Simulation summary

Crystal; Space group; Case; Theory; Remark; Result
AgInS2; R-3m; Mg on In's site, in the growth that favours it most; r2SCAN with HSE06 band edges; further charges may be stable; "formation energy in the +1 charge state with the Fermi level at the valence band maximum 1.33 eV; formation energy in the -1 charge state with the Fermi level at the valence band maximum 0.93 eV"
C16H13ClO2S; P-1; V_Cl, at the chemical potentials of the host's decomposition phases; r2SCAN+rVV10 with HSE06 band edges; further charges may be stable; "formation energy in the 0 charge state with the Fermi level at the valence band maximum 1.88 eV; formation energy in the -1 charge state with the Fermi level at the valence band maximum 5.05 eV"
Zn2GeSiP4; I-4; V_Ge, in the growth limit that most favours this defect; r2SCAN with HSE06 band edges; further charges may be stable; formation energy in the -4 charge state with the Fermi level at the valence band maximum 9.42 eV
Mg3TeSe2; Cc; F_Se, 4a site (0.39, 0.25, 0.63), most favorable growth conditions for the defect; r2SCAN+rVV10 with HSE06 band edges; -; "formation energy in the +1 charge state with the Fermi level at the valence band maximum -0.47 eV; formation energy in the 0 charge state with the Fermi level at the valence band maximum 1.97 eV; formation energy in the -1 charge state with the Fermi level at the valence band maximum 4.56 eV; formation energy in the -2 charge state with the Fermi level at the valence band maximum 8.31 eV"
Ca2TiSnSi2O10; P-1; Pr_Ca, in the growth limit that most favours this defect; r2SCAN with HSE06 band edges; further charges may be stable; formation energy in the +1 charge state with the Fermi level at the valence band maximum -3.23 eV
Li4SrP2; R-3m; Li_Sr, in the growth limit that most favours this defect; r2SCAN with HSE06 band edges; -; "formation energy in the 0 charge state with the Fermi level at the valence band maximum 1.55 eV; formation energy in the -1 charge state with the Fermi level at the valence band maximum 1.59 eV"
In7AlAs8; F-43m; As_In, 4a site (0, 0, 0), most favorable growth conditions for the defect; r2SCAN+rVV10 with HSE06 band edges; further charges may be stable; "formation energy in the +1 charge state with the Fermi level at the valence band maximum 0.65 eV; formation energy in the 0 charge state with the Fermi level at the valence band maximum 1.26 eV"
Be2SnSiAs4; I-4; Al_Be, 2c site (0, 0.5, 0.25), most favorable growth conditions for this defect; r2SCAN with HSE06 band edges; -; "formation energy in the +1 charge state with the Fermi level at the valence band maximum -0.30 eV; formation energy in the 0 charge state with the Fermi level at the valence band maximum 0.99 eV"
Ge2SeS; Pmc2_1; F_S, in the growth limit that most favours this defect; r2SCAN+rVV10 with HSE06 band edges; -; "formation energy in the +1 charge state with the Fermi level at the valence band maximum 0.57 eV; formation energy in the 0 charge state with the Fermi level at the valence band maximum 1.63 eV; formation energy in the -1 charge state with the Fermi level at the valence band maximum 2.25 eV"
Hg3ZnS4; P-43m; S_Hg, in the growth limit that most favours this defect; r2SCAN+rVV10 with HSE06 band edges; -; "formation energy in the +4 charge state with the Fermi level at the valence band maximum 1.48 eV; formation energy in the +3 charge state with the Fermi level at the valence band maximum 1.11 eV; formation energy in the +2 charge state with the Fermi level at the valence band maximum 0.84 eV; formation energy in the +1 charge state with the Fermi level at the valence band maximum 1.01 eV; formation energy in the 0 charge state with the Fermi level at the valence band maximum 1.55 eV; formation energy in the -1 charge state with the Fermi level at the valence band maximum 2.88 eV"
rock-salt PbTe; Fm-3m; Bi_Pb, in the growth limit that most favours this defect; r2SCAN+rVV10 with HSE06 band edges; -; "formation energy in the +1 charge state with the Fermi level at the valence band maximum -0.43 eV; formation energy in the 0 charge state with the Fermi level at the valence band maximum 0.71 eV"
ferroelectric orthorhombic ZrO2; -; Dy_Zr, in the growth limit that most favours this defect; r2SCAN with HSE06 band edges; -; "formation energy in the +1 charge state with the Fermi level at the valence band maximum 1.21 eV; formation energy in the 0 charge state with the Fermi level at the valence band maximum 1.89 eV; formation energy in the -1 charge state with the Fermi level at the valence band maximum 2.62 eV"